scheelite-type calcium tungsten oxide / GGA-PBEsol / unit cell volume (Z = 4) 308.2 Å³
Ac2 Hf1 N2 Te2 [I4/mmm, no. 139] / SevenNet-0 (machine-learned potential) / volume of the unit cell 326.9 Å³ / number of atoms in the cell 14
Lu2O3 (lutetia) [Pbcn, no. 60] / r²SCAN / cell volume V (Z = 4) 263.0 Å³ / volume per atom 13.15 Å³
Ta2W2Nb intermetallic [I4mm, no. 107] / GGA-PBEsol / cell volume (Z = 2) 167.0 Å³ / volume per atom 16.70 Å³
Lu2OsPt intermetallic [Fm-3m, no. 225] / r²SCAN / conventional cell volume (Z = 4) 303.7 Å³
HgZnS2 (mercury zinc sulfide) [R3m, no. 160] / Stillinger-Weber (force field) / conventional cell volume (hexagonal axes) 267.8 Å³ / number of formula units Z 3 / volume per atom 22.31 Å³
polydymite (trinickel tetrasulfide) / BLYP / cell volume V (56 atoms) 904.4 Å³ / volume per atom 16.15 Å³
InAl3P2As2 [Cmm2] / GFN1-xTB (tight binding) / unit cell volume 360.8 Å³ / number of atoms in the cell 16 / volume per atom 22.55 Å³
ordered Sn0.4Si0.6 [Imm2, no. 44] / GGA-PBE / unit-cell volume (20 atoms) 523.3 Å³ / volume per atom 26.16 Å³
Pt3 S1 Se7 Ta1 [P3m1, no. 156] / rev-vdW-DF2 / cell volume V (12 atoms) 255.5 Å³ / volume per atom 21.29 Å³
TiAgGa2 intermetallic [I-4m2, no. 119] / r²SCAN / unit-cell volume 130.0 Å³ / number of atoms in the cell 8 / volume per atom 16.25 Å³
MgV2S4 (magnesium vanadium sulfide) [Fd-3m, no. 227] / r²SCAN / volume of the conventional unit cell 1069 Å³ / number of atoms in the cell 56
CaMgGeO4 [Pnma] / r²SCAN / unit cell volume (Z = 4) 357.8 Å³
Pd (palladium) / r²SCAN / cell volume (4 atoms) 59.71 Å³
La2CuCoO6 (lanthanum copper cobalt oxide) [R-3, no. 148] / r2SCAN+rVV10 / unit cell volume (hexagonal axes, Z = 3) 340.5 Å³ / volume per atom 11.35 Å³
C1 N3 Si2 Ti8 [Cm, no. 8] / r²SCAN / conventional cell volume 342.3 Å³ / number of formula units Z 2